Simulation summary

With r2SCAN, we obtain for Ba2EuO4 (space group I4/mmm) a ratio of absorption cross-section to particle volume for a small sphere suspended in water at wavelengths of 400 to 700 nm of 21 μm²/μm³ and a ratio of absorption cross-section to particle volume for a small sphere suspended in water at wavelengths of 700 to 1350 nm of 5.8 μm²/μm³.

Calculations on Ti<sub>2</sub>Fe<sub>2</sub>Zn (space group Immm, no. 71) with r2SCAN yield a ratio of absorption cross-section to particle volume for a small sphere suspended in water at wavelengths of 400 to 700 nm of 12 μm²/μm³ and a ratio of absorption cross-section to particle volume for a small sphere suspended in water at wavelengths of 700 to 1350 nm of 5.2 μm²/μm³.

Calculations on MgPd4Sb2 (space group P4/mmm) with r2SCAN yield a ratio of absorption cross-section to particle volume for a small sphere suspended in water at wavelengths of 400 to 700 nm of 28 μm²/μm³ and a ratio of absorption cross-section to particle volume for a small sphere suspended in water at wavelengths of 700 to 1350 nm of 5.1 μm²/μm³.

With r2SCAN, we obtain for YPdPt<sub>2</sub> (space group P4/mmm, no. 123) a ratio of absorption cross-section to particle volume for a small sphere suspended in water at wavelengths of 400 to 700 nm of 9.6 μm²/μm³ and a ratio of absorption cross-section to particle volume for a small sphere suspended in water at wavelengths of 700 to 1350 nm of 5.3 μm²/μm³.

With r2SCAN, we obtain for TiRhPtCu (space group Pmmm, no. 47) a ratio of absorption cross-section to particle volume for a small sphere suspended in water at wavelengths of 400 to 700 nm of 7.0 μm²/μm³ and a ratio of absorption cross-section to particle volume for a small sphere suspended in water at wavelengths of 700 to 1350 nm of 1.8 μm²/μm³.

Calculations on Sr<sub>2</sub>Rh<sub>3</sub>PdGe<sub>4</sub> (space group P-4m2, no. 115) with r2SCAN yield a ratio of absorption cross-section to particle volume for a small sphere suspended in water at wavelengths of 400 to 700 nm of 30 μm²/μm³ and a ratio of absorption cross-section to particle volume for a small sphere suspended in water at wavelengths of 700 to 1350 nm of 4.6 μm²/μm³.

With r2SCAN+rVV10, we obtain for Y<sub>8</sub>PtTe<sub>4</sub>Se<sub>3</sub> (space group R-3m, no. 166) a ratio of absorption cross-section to particle volume for a small sphere suspended in water at wavelengths of 400 to 700 nm of 20 μm²/μm³ and a ratio of absorption cross-section to particle volume for a small sphere suspended in water at wavelengths of 700 to 1350 nm of 13 μm²/μm³.

With r2SCAN, we obtain for V2CuAl (space group P21/m) a ratio of absorption cross-section to particle volume for a small sphere suspended in water at wavelengths of 400 to 700 nm of 10 μm²/μm³ and a ratio of absorption cross-section to particle volume for a small sphere suspended in water at wavelengths of 700 to 1350 nm of 4.5 μm²/μm³.

With r2SCAN, we obtain for SrPd<sub>3</sub>Sn<sub>2</sub> (space group P6/mmm, no. 191) a ratio of absorption cross-section to particle volume for a small sphere suspended in water at wavelengths of 400 to 700 nm of 23 μm²/μm³ and a ratio of absorption cross-section to particle volume for a small sphere suspended in water at wavelengths of 700 to 1350 nm of 8.7 μm²/μm³.

Calculations on Sr<sub>3</sub>Au<sub>2</sub>Zn<sub>3</sub> (space group Cmcm, no. 63) with r2SCAN yield a ratio of absorption cross-section to particle volume for a small sphere suspended in water at wavelengths of 400 to 700 nm of 37 μm²/μm³ and a ratio of absorption cross-section to particle volume for a small sphere suspended in water at wavelengths of 700 to 1350 nm of 4.7 μm²/μm³.

Calculations on Mg<sub>8</sub>AuGa<sub>2</sub> (space group C2/m, no. 12) with r2SCAN yield a ratio of absorption cross-section to particle volume for a small sphere suspended in water at wavelengths of 400 to 700 nm of 8.5 μm²/μm³ and a ratio of absorption cross-section to particle volume for a small sphere suspended in water at wavelengths of 700 to 1350 nm of 2.8 μm²/μm³.

Calculations on V<sub>2</sub>C (space group Pnma, no. 62) with r2SCAN yield a ratio of absorption cross-section to particle volume for a small sphere suspended in water at wavelengths of 400 to 700 nm of 11 μm²/μm³ and a ratio of absorption cross-section to particle volume for a small sphere suspended in water at wavelengths of 700 to 1350 nm of 3.9 μm²/μm³.

Calculations on TaPdGe (space group Pnma) with r2SCAN yield a ratio of absorption cross-section to particle volume for a small sphere suspended in water at wavelengths of 400 to 700 nm of 13 μm²/μm³ and a ratio of absorption cross-section to particle volume for a small sphere suspended in water at wavelengths of 700 to 1350 nm of 5.0 μm²/μm³.

With r2SCAN, we obtain for Pt<sub>3</sub>Sb<sub>2</sub> (space group P-3m1, no. 164) a ratio of absorption cross-section to particle volume for a small sphere suspended in water at wavelengths of 400 to 700 nm of 18 μm²/μm³ and a ratio of absorption cross-section to particle volume for a small sphere suspended in water at wavelengths of 700 to 1350 nm of 4.2 μm²/μm³.

With r2SCAN, we obtain for Ba<sub>3</sub>Mg<sub>2</sub>Au<sub>4</sub> (space group C2/m, no. 12) a ratio of absorption cross-section to particle volume for a small sphere suspended in water at wavelengths of 400 to 700 nm of 41 μm²/μm³ and a ratio of absorption cross-section to particle volume for a small sphere suspended in water at wavelengths of 700 to 1350 nm of 5.8 μm²/μm³.

Calculations on Ti2AuAl (space group P4/mmm) with r2SCAN yield a ratio of absorption cross-section to particle volume for a small sphere suspended in water at wavelengths of 400 to 700 nm of 18 μm²/μm³ and a ratio of absorption cross-section to particle volume for a small sphere suspended in water at wavelengths of 700 to 1350 nm of 6.5 μm²/μm³.

With r2SCAN, we obtain for BaIn<sub>6</sub> (space group Cmcm, no. 63) a ratio of absorption cross-section to particle volume for a small sphere suspended in water at wavelengths of 400 to 700 nm of 12 μm²/μm³ and a ratio of absorption cross-section to particle volume for a small sphere suspended in water at wavelengths of 700 to 1350 nm of 3.2 μm²/μm³.

With r2SCAN+rVV10, we obtain for HfTe (space group P4/nmm, no. 129) a ratio of absorption cross-section to particle volume for a small sphere suspended in water at wavelengths of 400 to 700 nm of 11 μm²/μm³ and a ratio of absorption cross-section to particle volume for a small sphere suspended in water at wavelengths of 700 to 1350 nm of 7.8 μm²/μm³.

Calculations on Pt<sub>2</sub>NiSn (space group P4/mmm, no. 123) with r2SCAN yield a ratio of absorption cross-section to particle volume for a small sphere suspended in water at wavelengths of 400 to 700 nm of 13 μm²/μm³ and a ratio of absorption cross-section to particle volume for a small sphere suspended in water at wavelengths of 700 to 1350 nm of 2.4 μm²/μm³.

Calculations on CaAgIn (space group Imm2) with r2SCAN yield a ratio of absorption cross-section to particle volume for a small sphere suspended in water at wavelengths of 400 to 700 nm of 23 μm²/μm³ and a ratio of absorption cross-section to particle volume for a small sphere suspended in water at wavelengths of 700 to 1350 nm of 4.5 μm²/μm³.

Calculations on PtInTeO6 (space group P42nm) with r2SCAN yield a ratio of absorption cross-section to particle volume for a small sphere suspended in water at wavelengths of 400 to 700 nm of 11 μm²/μm³ and a ratio of absorption cross-section to particle volume for a small sphere suspended in water at wavelengths of 700 to 1350 nm of 16 μm²/μm³.

With r2SCAN, we obtain for Mg3ZrPd12 (space group P4/mmm) a ratio of absorption cross-section to particle volume for a small sphere suspended in water at wavelengths of 400 to 700 nm of 15 μm²/μm³ and a ratio of absorption cross-section to particle volume for a small sphere suspended in water at wavelengths of 700 to 1350 nm of 6.4 μm²/μm³.